Simulation summary

C18H15Cl3PSb in P-1 by r2SCAN+rVV10 => electron density of states mass 3.8 m_e, effective density of conduction states at 300 K 1.8e+20 per cm³, distance to the next conduction band 0.06 eV, hole mass 4.1 m_e, hole density of states mass 4.7 m_e, effective density of valence states at 300 K 2.6e+20 per cm³
NZP-type RbTi2(PO4)3 by DFT-r2SCAN => electron density of states mass 13 m_e, effective density of conduction states at 300 K 1.1e+21 per cm³, distance to the next conduction band 0.00 eV, hole mass 3.2 m_e, hole density of states mass 3.0 m_e, effective density of valence states at 300 K 1.3e+20 per cm³
Ba3GaBi3 in Cmce, #64 by r2SCAN+rVV10 => electron density of states mass 0.42 m_e, effective density of conduction states at 300 K 6.9e+18 per cm³, distance to the next conduction band 0.28 eV, hole mass 0.41 m_e, hole density of states mass 0.51 m_e, effective density of valence states at 300 K 9.1e+18 per cm³
C6H9N3OS in P21/c by r2SCAN+rVV10 => electron density of states mass 3.5 m_e, effective density of conduction states at 300 K 1.7e+20 per cm³, distance to the next conduction band 0.00 eV, hole mass 16 m_e, hole density of states mass 11 m_e, effective density of valence states at 300 K 9.4e+20 per cm³
FrRb5Zn2O5 in Cm by DFT-r2SCAN => electron density of states mass 0.37 m_e, effective density of conduction states at 300 K 5.7e+18 per cm³, distance to the next conduction band 1.82 eV, hole mass 13 m_e, hole density of states mass 14 m_e, effective density of valence states at 300 K 1.4e+21 per cm³
KPrS2 in R-3m by r2SCAN+rVV10 => electron density of states mass 1.4 m_e, effective density of conduction states at 300 K 4.1e+19 per cm³, distance to the next conduction band 2.44 eV, hole mass 0.96 m_e, hole density of states mass 1.8 m_e, effective density of valence states at 300 K 5.9e+19 per cm³
NaMgTeI in P3m1, #156 by r2SCAN+rVV10 => electron density of states mass 0.22 m_e, effective density of conduction states at 300 K 2.6e+18 per cm³, distance to the next conduction band 1.45 eV, hole mass 1.1 m_e, hole density of states mass 2.6 m_e, effective density of valence states at 300 K 1e+20 per cm³
Gd3YFe4O12 in Pm, #6 by r2SCAN+U => electron density of states mass 3.8 m_e, effective density of conduction states at 300 K 1.8e+20 per cm³, distance to the next conduction band of its spin 0.01 eV, distance to the conduction bottom of the other spin 0.01 eV, hole mass 2.4 m_e, hole density of states mass 2.7 m_e
GdPtSbO6 in P312, #149 by DFT-r2SCAN => electron density of states mass 2.9 m_e, effective density of conduction states at 300 K 1.2e+20 per cm³, distance to the next conduction band of its spin 0.24 eV, distance to the conduction bottom of the other spin 0.07 eV, hole mass 2.9 m_e, hole density of states mass 6.3 m_e
Sr2PrSbO6 in P2_1/c, #14 by DFT-r2SCAN => electron density of states mass 0.60 m_e, effective density of conduction states at 300 K 1.2e+19 per cm³, distance to the next conduction band 0.10 eV, hole mass 4.3 m_e, hole density of states mass 8.9 m_e, effective density of valence states at 300 K 6.6e+20 per cm³
Y2Te3 in R-3 by r2SCAN+rVV10 => electron density of states mass 4.4 m_e, effective density of conduction states at 300 K 2.3e+20 per cm³, distance to the next conduction band 0.29 eV, hole mass 0.44 m_e, hole density of states mass 0.78 m_e, effective density of valence states at 300 K 1.7e+19 per cm³
NaNi2(SeO4)2(OH)·H2O in Cm, #8 by r2SCAN+U => electron density of states mass 0.58 m_e, effective density of conduction states at 300 K 1.1e+19 per cm³, distance to the next conduction band of its spin 0.54 eV, hole mass 21 m_e, hole density of states mass 14 m_e, effective density of valence states at 300 K 1.3e+21 per cm³